{"formula": "GdFeCoSi2", "sg": "I-4m2", "xc": "DFT (r2SCAN)", "absorptive part of the interband relative permittivity at 0.5 eV": 28, "absorptive part of the interband relative permittivity at 0.75 eV": 37, "absorptive part of the interband relative permittivity at 1 eV": 21, "absorptive part of the interband relative permittivity at 1.25 eV": 18, "absorptive part of the interband relative permittivity at 1.5 eV": 17, "absorptive part of the interband relative permittivity at 2 eV": 13}
{"formula": "Rh5Zn4Ga", "sg": "P4/mmm", "xc": "DFT (r2SCAN)", "absorptive part of the interband relative permittivity at 0.5 eV": 32, "absorptive part of the interband relative permittivity at 0.75 eV": 16, "absorptive part of the interband relative permittivity at 1 eV": 13, "absorptive part of the interband relative permittivity at 1.25 eV": 11, "absorptive part of the interband relative permittivity at 1.5 eV": 11, "absorptive part of the interband relative permittivity at 2 eV": 13}
{"formula": "tetragonal Y₂Pd₄ZnSn₃", "sg": "P4̄m2", "xc": "DFT (r2SCAN)", "absorptive part of the interband relative permittivity at 0.5 eV": 93, "absorptive part of the interband relative permittivity at 0.75 eV": 42, "absorptive part of the interband relative permittivity at 1 eV": 27, "absorptive part of the interband relative permittivity at 1.25 eV": 18, "absorptive part of the interband relative permittivity at 1.5 eV": 13, "absorptive part of the interband relative permittivity at 2 eV": 8.6}
{"formula": "hexagonal Ta₃CrB₈", "sg": "P6/mmm", "xc": "DFT (r2SCAN)", "absorptive part of the interband relative permittivity at 3 eV": 11, "absorptive part of the interband relative permittivity at 5 eV": 8.6}
{"formula": "tetragonal Pd₄CuAl₃", "sg": "P4/mmm", "xc": "DFT (r2SCAN)", "absorptive part of the interband relative permittivity at 3 eV": 5.8, "absorptive part of the interband relative permittivity at 5 eV": 5.0}
{"formula": "tetragonal Y₅In₄Ga", "sg": "P4/mmm", "xc": "DFT (r2SCAN)", "absorptive part of the interband relative permittivity at 3 eV": 12, "absorptive part of the interband relative permittivity at 5 eV": 5.7}
{"formula": "hexagonal Ca₅GaAl₄Si₅", "sg": "P6̄m2", "xc": "DFT (r2SCAN)", "absorptive part of the interband relative permittivity at 3 eV": 12, "absorptive part of the interband relative permittivity at 5 eV": 6.9}
{"formula": "tetragonal ScMg₂In₅", "sg": "I4/mmm", "xc": "DFT (r2SCAN)", "absorptive part of the interband relative permittivity at 3 eV": 12, "absorptive part of the interband relative permittivity at 5 eV": 2.3}
{"formula": "tetragonal HfTi₂Ir₃", "sg": "P4/mmm", "xc": "DFT (r2SCAN)", "absorptive part of the interband relative permittivity at 0.5 eV": 65, "absorptive part of the interband relative permittivity at 0.75 eV": 49, "absorptive part of the interband relative permittivity at 1 eV": 25, "absorptive part of the interband relative permittivity at 1.25 eV": 24, "absorptive part of the interband relative permittivity at 1.5 eV": 22, "absorptive part of the interband relative permittivity at 2 eV": 28}
{"formula": "Hf2NbFe", "sg": "P4/mmm", "xc": "DFT (r2SCAN)", "absorptive part of the interband relative permittivity at 3 eV": 17, "absorptive part of the interband relative permittivity at 5 eV": 12}
{"formula": "cubic CaScRh₄", "sg": "F4̄3m", "xc": "DFT (r2SCAN)", "absorptive part of the interband relative permittivity at 0.5 eV": 50, "absorptive part of the interband relative permittivity at 0.75 eV": 59, "absorptive part of the interband relative permittivity at 1 eV": 60, "absorptive part of the interband relative permittivity at 1.25 eV": 52, "absorptive part of the interband relative permittivity at 1.5 eV": 56, "absorptive part of the interband relative permittivity at 2 eV": 24}
{"formula": "tetragonal CaScRh", "sg": "P4/nmm", "xc": "DFT (r2SCAN)", "absorptive part of the interband relative permittivity at 3 eV": 13, "absorptive part of the interband relative permittivity at 5 eV": 5.3}
{"formula": "Y6InSe3S2", "sg": "C2/m", "xc": "DFT (r2SCAN)", "absorptive part of the interband relative permittivity at 3 eV": 5.2, "absorptive part of the interband relative permittivity at 5 eV": 6.0}
{"formula": "monoclinic Pd₃S₂", "sg": "C2/c", "xc": "DFT (r2SCAN)", "absorptive part of the interband relative permittivity at 0.5 eV": 73, "absorptive part of the interband relative permittivity at 0.75 eV": 35, "absorptive part of the interband relative permittivity at 1 eV": 28, "absorptive part of the interband relative permittivity at 1.25 eV": 28, "absorptive part of the interband relative permittivity at 1.5 eV": 26, "absorptive part of the interband relative permittivity at 2 eV": 15}
{"formula": "tetragonal BaNi₂SbAs", "sg": "I4mm", "xc": "DFT (r2SCAN)", "absorptive part of the interband relative permittivity at 0.5 eV": 33, "absorptive part of the interband relative permittivity at 0.75 eV": 25, "absorptive part of the interband relative permittivity at 1 eV": 17, "absorptive part of the interband relative permittivity at 1.25 eV": 13, "absorptive part of the interband relative permittivity at 1.5 eV": 7.8, "absorptive part of the interband relative permittivity at 2 eV": 8.4}
{"formula": "tetragonal Zr₂ZnAl", "sg": "I4/mmm", "xc": "DFT (r2SCAN)", "absorptive part of the interband relative permittivity at 3 eV": 15, "absorptive part of the interband relative permittivity at 5 eV": 8.9}